Calculated properties

Crystal  Symmetry  Method  Unit cell volume [Å³]  Number of formula units Z  Volume per atom [Å³]
Al2O8PTa  Cmmm, no. 65  PBEsol  219.9  2  9.164